Computed values

crystal, symmetry, case, theory, isomer shift (IS) at the Sn site relative to CaSnO3 or SnO2 [mm/s], quadrupole splitting ΔE_Q of Sn [mm/s]
Ba4SrAl5Sn, P-6m2, 119Sn Mössbauer spectrum, r2SCAN, 1.91, 0.01